* cadmium carbodiimide [I-42d]: PET-OMat-S (machine-learned potential) unit cell volume (Z = 8) 558.6 Å³
* SrCrP2O7 [P2_1/c]: r2SCAN+U unit-cell volume 566.3 Å³, number of formula units Z 4
* 21R-Ba7Ca2Mn5O20: r2SCAN+U unit cell volume (hexagonal axes) 1510 Å³, number of atoms in the cell 102
* tricesium antimonide [P6_3/m]: DFT (PBE) volume of the conventional unit cell (8 atoms) 536.0 Å³
* Ti6Al2O [Fm-3m]: SevenNet-0 (machine-learned potential) unit-cell volume (Z = 4) 541.1 Å³
* Be3BN3 [P63]: r2SCAN+rVV10 unit cell volume 98.70 Å³, number of atoms in the cell 14, volume per atom 7.050 Å³
* C15 CaAl2 [Fd-3m]: MS-PBEl unit cell volume (24 atoms) 524.0 Å³
* K2VTa6O18 [C2/m]: PBE+U unit cell volume 829.4 Å³, number of atoms in the cell 54
* CrSi2-type tantalum digermanide: DFT (PBEsol) volume of the conventional unit cell 142.3 Å³, number of formula units Z 3
* PbSn3Se4 [Cmmm]: MACE-MPA-0 (machine-learned potential) unit cell volume 452.8 Å³, number of formula units Z 2, volume per atom 28.30 Å³
* V2Si3O11 [R3m]: r2SCAN+U unit cell volume (hexagonal axes) 886.1 Å³, number of atoms in the cell 48
* ilmenite-type nickel titanium trioxide: r2SCANh volume of the unit cell (hexagonal axes, 30 atoms) 299.1 Å³, volume per atom 9.970 Å³